Computed values

## NbSi4C5 [P3m1, trigonal]
HSE06 results
computed band gap: 0.00 eV

## K2ZnCoH6 [P-3m1, trigonal]
HSE06 results
computed band gap: 0.00 eV